We ran DFT-r2SCAN on Pb₃Li₁₄K₂O₁₄ [Immm, orthorhombic] and found that its rms displacement at 298 K (Pb, a) is 0.064 Å, its rms displacement at 298 K (Pb, b) is 0.070 Å, its rms displacement at 298 K (Pb, c) is 0.065 Å, its rms displacement at 298 K (O, a) is 0.083 Å, its rms displacement at 298 K (O, b) is 0.093 Å and its rms displacement at 298 K (O, c) is 0.094 Å.
We ran r²SCAN+rVV10 on InCuI₃Br [P1, triclinic] and found that its electron density of states mass is 0.43 m_e, its effective density of conduction states at 300 K is 7e+18 per cm³, its distance to the next conduction band is 1.93 eV, its hole mass is 2.0 m_e, its hole density of states mass is 2.7 m_e and its effective density of valence states at 300 K is 1.1e+20 per cm³.
We ran r²SCAN+rVV10 on Zr3TaTe8 [R-3m] and found that its interband ε2 (0.5 eV) is 8.7, its interband ε2 (0.75 eV) is 7.9, its interband ε2 (1 eV) is 18, its interband ε2 (1.25 eV) is 18, its interband ε2 (1.5 eV) is 11 and its interband ε2 (2 eV) is 4.7.
We ran DFT-r2SCAN on La3Pt2 [R-3] and found that its bulk modulus is 64 GPa.
We ran r²SCAN+U on KCr(SO4)2 [P-3] and found that its rms displacement along one axis at 298 K (K) is 0.150 Å, its rms displacement along one axis at 298 K (Cr) is 0.078 Å, its rms displacement along one axis at 298 K (S) is 0.081 Å and its rms displacement along one axis at 298 K (O) is 0.110 Å.
When AuYSb₂ [P4/nmm, tetragonal] is calculated with DFT-r2SCAN, the mean Bader basin volume (Y) is 16.3 Å³, the mean Bader basin volume (Au) is 22.4 Å³ and the mean Bader basin volume (Sb) is 29.1 Å³.
We ran r²SCAN+rVV10 on (In₂O₃)₀.₅₃₈(GeO₂)₀.₃₆₉(ZrO₂)₀.₀₉₂ glass (remark: a learned potential made the glass) and found that its harmonic heat capacity (500 K) is 0.457 J/(g K) and its harmonic heat capacity (600 K) is 0.472 J/(g K).
When Zn₂Hf₃Y₂ [R3m, rhombohedral] is calculated with DFT-r2SCAN, the shear modulus is 44.7 GPa, the Young's modulus is 113 GPa, the Poisson ratio is 0.27, the density is 8.95 g/cm³, the hydrostatic bulk modulus is 80.3 GPa and the universal anisotropy index is 0.55.